First-principles data

AgBi$_{2}$SnSe$_{4}$ in #10 / r²SCAN+rVV10 / average Bader charge of Ag 0.37 e / average Bader charge of Bi 0.97 e / average Bader charge of Sn 0.87 e / average Bader charge of Se -0.79 e
Ag2AuGa2 in C2/c / DFT (r2SCAN) / average Bader charge of Ag -0.06 e / average Bader charge of Au -0.71 e / average Bader charge of Ga 0.42 e
Li$_{3}$TaO$_{4}$ in #31 / DFT (r2SCAN) / average Bader charge of Li 0.90 e / average Bader charge of Ta 2.80 e / average Bader charge of O -1.37 e
Sr$_{2}$Pt$_{2}$Al in #15 / DFT (r2SCAN) / average Bader charge of Sr 1.33 e / average Bader charge of Pt -1.95 e / average Bader charge of Al 1.24 e
Hg3Bi4Sb2 in P-1 / r²SCAN+rVV10 / average Bader charge of Hg -0.14 e / average Bader charge of Bi 0.13 e / average Bader charge of Sb -0.06 e
Cs$_{3}$KAu$_{2}$H$_{6}$ in #164 / r²SCAN+rVV10 / average Bader charge of Cs 0.77 e / average Bader charge of K 0.79 e / average Bader charge of Au -0.35 e / average Bader charge of H -0.40 e
Sr2Ir3AgGa4 in P-4m2 / DFT (r2SCAN) / average Bader charge of Sr 1.42 e / average Bader charge of Ir -1.34 e / average Bader charge of Ag -0.32 e / average Bader charge of Ga 0.38 e
Mg$_{2}$ZrZn$_{9}$ in #166 / DFT (r2SCAN) / average Bader charge of Mg 1.57 e / average Bader charge of Zr 1.37 e / average Bader charge of Zn -0.50 e